First-principles data

| crystal | space group | functional | result |
|---|---|---|---|
| ZrTiSi2 | Pmc2_1, #26 | CHGNet 0.3.0 (machine-learned potential) | unit-cell volume 132.3 Å³; number of formula units Z 2; volume per atom 16.54 Å³ |
| Al2SeS | R3m, #160 | LDA | unit-cell volume (hexagonal axes) 267.5 Å³; number of formula units Z 3 |
| Heusler Pd2HfIn | - | GGA-PBEsol | unit-cell volume (16 atoms) 274.7 Å³; volume per atom 17.17 Å³ |
| K6AlO3 | C2/m, #12 | r²SCAN | unit-cell volume 1654 Å³; number of atoms in the cell 40; volume per atom 41.35 Å³ |
| MgAl2Sb2Se4 | P-3m1, #164 | vdW-DF3-opt2 | unit-cell volume (9 atoms) 240.8 Å³; volume per atom 26.76 Å³ |
| NiCo2Si2 | P3m1, #156 | PET-OMat-S (machine-learned potential) | unit-cell volume 59.53 Å³; number of atoms in the cell 5 |
| germanium diselenide (GeSe2) | C222, #21 | HSE06+D3(BJ) | unit-cell volume (Z = 2) 149.8 Å³; volume per atom 24.97 Å³ |
| KCo2P2 | I4/mmm | HSE06 | unit-cell volume (10 atoms) 172.6 Å³ |
| Li4PdGeO6 | C2 | r²SCAN | unit-cell volume (Z = 2) 209.0 Å³; volume per atom 8.710 Å³ |
| 1T-niobium diselenide | - | rev-vdW-DF2 | unit-cell volume 64.62 Å³; number of formula units Z 1 |
| CaSn3S4 | R-3m, #166 | r²SCAN | unit-cell volume (hexagonal axes) 588.5 Å³; number of atoms in the cell 24; volume per atom 24.52 Å³ |
| ScHfZn2 | Fm-3m, #225 | GGA-PBEsol | unit-cell volume (Z = 4) 281.2 Å³ |